{"compound": "Sb2O2(CO3)", "space_group": "C2221", "method": "r2SCAN+rVV10", "unit cell volume [Å³]": 381.8, "number of atoms in the cell": 32}
{"compound": "MgZn6S6Se", "space_group": "R3m", "method": "r2SCAN", "cell volume V (hexagonal axes) [Å³]": 856.8, "number of formula units Z": 3}
{"compound": "AgLuS2", "space_group": "I41md", "method": "PBE", "unit cell volume [Å³]": 342.9, "number of atoms in the cell": 16, "volume per atom [Å³]": 21.43}
{"compound": "BaPd2As2", "space_group": "C2/m", "method": "r2SCAN", "unit cell volume (10 atoms) [Å³]": 213.8, "volume per atom [Å³]": 21.38}
{"compound": "NiAu4Cu5", "space_group": "P4/mmm", "method": "EAM (force field)", "unit cell volume (10 atoms) [Å³]": 139.2}
{"compound": "Zr5Ge3", "space_group": "P63/mcm", "method": "r2SCAN+D4", "unit cell volume [Å³]": 316.0, "number of atoms in the cell": 16}
{"compound": "Zn2TiSnO6", "space_group": "R3", "method": "r2SCAN", "unit cell volume (hexagonal axes, 30 atoms) [Å³]": 326.3}
{"compound": "Sn3Si3C4Ge2", "space_group": "Cm", "method": "PET-OMat-S (machine-learned potential)", "cell volume [Å³]": 403.3, "number of formula units Z": 2}
{"compound": "Ni2V4O9", "space_group": "P1", "method": "r2SCAN+U", "conventional cell volume (Z = 2) [Å³]": 297.9}
{"compound": "3C-SiC", "space_group": "F-43m", "method": "revPBE", "volume of the unit cell [Å³]": 85.45, "number of atoms in the cell": 8}
{"compound": "KPuP2S7", "space_group": "P21/c", "method": "r2SCAN", "conventional cell volume [Å³]": 1096, "number of atoms in the cell": 44}
{"compound": "K2Ca2Fe4O9", "space_group": "P4/mmm", "method": "r2SCAN", "unit cell volume [Å³]": 215.9, "number of atoms in the cell": 17}